When In4GaYN6 (P3, No. 143) is calculated with HSE06@PBE, the computed minimum direct band gap is 1.585 eV.
When ZrTi5 (Cmmm, No. 65) is calculated with r²SCAN, the ρλ figure of merit along the worst transport axis is 12.1 ×10⁻¹⁶ Ω m².
We ran r²SCAN on Ni5Pt2Zn2 (P-1, No. 2) and found that its volume per atom is 12.2 A^3/atom.
When WCoNi6 (Fmmm) is calculated with r²SCAN, the abs(m_spin) on Co (SOC) is 1.80 Bohr magnetons.
When TlCuO (I-4m2, No. 119) (temperature: 600, bands: hse06, carriers: holes, doping: 19) is calculated with perturbation theory (r2SCAN+U), the optical dielectric constant (AMSET input) is 7.4.
When Ba6IrPd (C2/m, No. 12) is calculated with r2SCAN+rVV10, the average Bader volume per Ba atom is 49.4 Å^3, the average Bader volume per Ir atom is 44.8 Å^3 and the average Bader volume per Pd atom is 44.6 Å^3.
We ran r²SCAN on pretulite (ScPO4) (remark: doubtful) and found that its average electron effective mass is 2.79 m_0.
We ran r²SCAN on Ti4NiPd (P4/mmm, No. 123) (remark: metallic, and in good metals electrons carry most of the heat) and found that its bulk modulus divided by modulus of rigidity is 2.45, its longitudinal sound velocity is 6.01 km/s, its shear sound velocity is 3.09 km/s, its vm is 3.46 km/s, its ΘD is 416 K and its minimum lattice thermal conductivity κ_min is 1.1 W/mK.